First-principles data

At the r²SCAN+U level, Sr3CaFe4O12 (space group P4/mmm) shows a m(Fe) of 3.47 μ_B.
At the DD-r²SCANH level, calciborite (B2CaO4) (space group Pccn) shows an offset of the lowest direct gap above the band gap computed with DD-r²SCANH of 0.00 eV.
According to r²SCAN with spin–orbit coupling, holes in Ba2AlSbO6 (space group Fm-3m) has a Seebeck coefficient at 300 K and a carrier concentration of 1e+18 cm⁻³ of 730 uV/K, a Seebeck coefficient at 300 K and a carrier concentration of 1e+19 cm⁻³ of 532 uV/K, a Seebeck coefficient at 300 K and a carrier concentration of 1e+20 cm⁻³ of 335 uV/K and a Seebeck coefficient at 300 K and a carrier concentration of 1e+21 cm⁻³ of 149 uV/K.
At the r²SCAN with spin–orbit coupling level, free carriers (electrons) in In2S5Zn2 (space group R3m) (remark: The undoped crystal's own electrons and holes change the coefficient by 10 μV/K or more up to 10¹⁸ per cm³ at 600 K and up to 10¹⁹ at 900 K, and the second set's often at heavier doping and lower temperature too. Those values hang on the gap, and on giving electrons and holes the same relaxation time. r2SCAN usually makes a gap too narrow. HSE06 gives these bands a gap of 0.85 eV) shows a Seebeck coefficient at 300 K and a carrier concentration of 1e+18 cm⁻³ of -274 uV/K, a Seebeck coefficient at 300 K and a carrier concentration of 1e+19 cm⁻³ of -111 uV/K and a Seebeck coefficient at 300 K and a carrier concentration of 1e+20 cm⁻³ of -32 uV/K.
At the r²SCAN+rVV10 shifted to the HSE06 gap level, BaLaCuS3 (space group Pnma) shows a calculated absorption onset energy minus bandgap of 0.37 eV, an absorption threshold for vertical transitions at α = 10 μm⁻¹ of 3.37 eV, an absorption coefficient at 589 nm from direct transitions of 0.39 per μm and a η_max of an ideal 0.5 μm thick solar cell (direct transitions only) of 13.0 %.
According to r²SCAN+rVV10, Ag2CdP2S6 (space group C2/c) (at T = 300 K) has a median phonon mean free path for heat conduction of 38 nm, a median group velocity of heat-carrying phonons of 2.0 km/s and a τ_median of heat-conducting phonons of 17 ps.
According to DFT-r2SCAN, Pd3SbSr2 (space group R-3m) has a density of states at the Fermi level with spin-orbit coupling of 0.38 per eV per atom.
At the DFT-r2SCAN level, CaLa2MgRu (space group P4/mmm) shows a Fermi-level density of states of 0.73 per eV per atom.